DFT results

Q: What does DFT-r2SCAN give for orthorhombic CeIr2B2 (Fddd, orthorhombic)?
A: The DOS(E_F) (with SOC) is 0.58 per eV per atom.

Task: estimate the DFT-r2SCAN result for La2Pd6Au (P-3m1).
Answer: DOS(E_F) (with SOC) 0.25 per eV per atom

Q: What does DFT-r2SCAN give for orthorhombic Ac2AgAu3 (Pmm2, orthorhombic)?
A: The DOS(E_F) (with SOC) is 0.56 per eV per atom.

Task: estimate the DFT-r2SCAN result for trigonal SrThCu2Si2 (P-3m1, trigonal).
Answer: DOS(E_F) (with SOC) 0.29 per eV per atom

Q: What does DFT-r2SCAN give for Ca4AgBi (C2/c)?
A: The DOS(E_F) (with SOC) is 0.49 per eV per atom.

Q: What does DFT-r2SCAN give for cubic Ti6PtBi (Pm-3, cubic)?
A: The DOS(E_F) (with SOC) is 0.69 per eV per atom.

Task: estimate the DFT-r2SCAN result for monoclinic Au3ZnGa (P2_1/m, monoclinic).
Answer: DOS(E_F) (with SOC) 0.25 per eV per atom

Q: What does r2SCAN+rVV10 give for monoclinic Ag3ThI2Br6 (C2/m, monoclinic)?
A: The DOS(E_F) (with SOC) is 0.58 per eV per atom.

Q: What does DFT-r2SCAN give for CrPd5Bi (P4/mmm)?
A: The DOS(E_F) (with SOC) is 0.74 per eV per atom.

Task: estimate the DFT-r2SCAN result for cubic HfTaZn4 (F-43m, cubic).
Answer: DOS(E_F) (with SOC) 0.52 per eV per atom and spin-orbit-corrected cohesive energy E_coh 3.43 eV atom⁻¹

Q: What does DFT-r2SCAN give for tetragonal Y2TiIr4Si3 (P-4m2, tetragonal)?
A: The DOS(E_F) (with SOC) is 0.45 per eV per atom and the spin-orbit-corrected cohesive energy E_coh is 6.36 eV atom⁻¹.

Q: What does DFT-r2SCAN give for orthorhombic HfFe6Al6 (Immm, orthorhombic)?
A: The DOS(E_F) (with SOC) is 0.42 per eV per atom and the spin-orbit-corrected cohesive energy E_coh is 4.58 eV atom⁻¹.

Q: What does DFT-r2SCAN give for cubic ScPd2Sb (Fm-3m, cubic)?
A: The DOS(E_F) (with SOC) is 0.33 per eV per atom.

Q: What does DFT-r2SCAN give for tetragonal TiNi14Sn (P4/mmm, tetragonal)?
A: The DOS(E_F) (with SOC) is 1.14 per eV per atom.

Q: What does DFT-r2SCAN give for tetragonal BaIr4Ge6 (I-42m, tetragonal)?
A: The DOS(E_F) (with SOC) is 0.20 per eV per atom.

Q: What does r2SCAN+rVV10 give for monoclinic Sr5YTe6 (C2/m, monoclinic)?
A: The DOS(E_F) (with SOC) is 0.25 per eV per atom.

Task: estimate the DFT-r2SCAN result for tetragonal Hf3Mo2Au (P4/mmm, tetragonal).
Answer: DOS(E_F) (with SOC) 0.86 per eV per atom

Q: What does DFT-r2SCAN give for Ca2LaSnO (P4/mmm)?
A: The DOS(E_F) (with SOC) is 0.58 per eV per atom.

Task: estimate the DFT-r2SCAN result for tetragonal Y2PdPt3Ge4 (P-4m2, tetragonal).
Answer: DOS(E_F) (with SOC) 0.49 per eV per atom

Q: What does DFT-r2SCAN give for tetragonal Sr2Pd4AuGe3 (P-4m2, tetragonal)?
A: The DOS(E_F) (with SOC) is 0.45 per eV per atom.

Task: estimate the r2SCAN+rVV10 result for rhombohedral Rb4U3PuSe8 (R-3m, rhombohedral).
Answer: DOS(E_F) (with SOC) 0.36 per eV per atom

Task: estimate the DFT-r2SCAN result for hexagonal ThCu2 (P6/mmm, hexagonal).
Answer: DOS(E_F) (with SOC) 0.67 per eV per atom

Task: estimate the DFT-r2SCAN result for tetragonal Cu4CrTe4 (I-42m, tetragonal).
Answer: DOS(E_F) (with SOC) 0.43 per eV per atom

Q: What does DFT-r2SCAN give for orthorhombic Ni14RuIr (Amm2, orthorhombic)?
A: The DOS(E_F) (with SOC) is 1.17 per eV per atom and the spin-orbit-corrected cohesive energy E_coh is 4.73 eV atom⁻¹.